First-principles data

When K6AlP3 (space group P21/m) is calculated with r²SCAN+rVV10, the distance to the next valence band is 0.20 eV.
We ran r²SCAN on PrPm2N3 (space group P-3m1) and found that its distance to the next valence band is 0.00 eV.
We ran r²SCAN on BiZn2VO6 (space group P-1) and found that its distance to the next valence band is 0.01 eV.
When high-pressure rhombohedral chlorate of potash is calculated with r²SCAN, the distance to the next valence band is 0.37 eV.
When Bi3ZrNbO9 (space group P21) is calculated with r²SCAN, the distance to the next valence band is 0.09 eV.
When PrSiBO5 (space group P31) is calculated with r²SCAN, the distance to the next valence band is 0.40 eV.
When Na5SrNbP4 (space group Cc) is calculated with r²SCAN, the distance to the next valence band is 0.00 eV.
We ran r²SCAN on RbSrAlF6 (space group Imma) and found that its distance to the next valence band is 0.00 eV.